Calculated properties

Cu3Sn [I4/mmm, no. 139] (at the lattice parameters of Cu3Ge) was studied in vdW-DF-cx, where its density of states within about 0.2 eV of the Fermi energy equals 0.205 states/eV per atom and its Fermi velocity averaged over the Fermi surface equals 10.77 10⁵ m/s.

TiCoIrSn [I-4m2] was studied in PBEsol (remark: doubtful: the average over energy may be far from the value at the Fermi level itself, and can even change the other way), where its density of states within about 0.2 eV of the Fermi energy equals 0.689 states/eV per atom and its Fermi velocity averaged over the Fermi surface equals 1.802 10⁵ m/s.

ScInBiO2 [I4mm, no. 107] (-1.2% (001) biaxial strain) was studied in r²SCAN, where its density of states within about 0.2 eV of the Fermi energy equals 0.184 states/eV per atom, its E_strain equals 3.307 meV per atom and its average in-plane stress (σxx + σyy)/2 (tensile > 0) equals -2.519 GPa.

IrAgCu6 [P4/mmm] was studied in HSE06, where its density of states within about 0.2 eV of the Fermi energy equals 0.259 states/eV per atom.